formula, symmetry, system, method, remark, "κL in the highest-conductivity direction (BTE, PBEsol, 300 K) [W/(m·K)]", "average lattice thermal conductivity of the isotopically pure crystal at room temperature (BTE, PBEsol) [W/(m·K)]", "κL along a at room temperature (PBEsol, phonon BTE) [W/(m·K)]", lattice thermal conductivity along the b axis at room temperature from the Boltzmann transport equation with PBEsol [W/(m·K)], "κ_lat,c (300 K, BTE, PBEsol) [W/(m·K)]"
tetragonal cadmium manganese telluride Cd₃MnTe₄, I4̄2m, temperature: 300, PBEsol, without scattering by spins, 4.38, 4.34, 4.38, 4.38, 4.15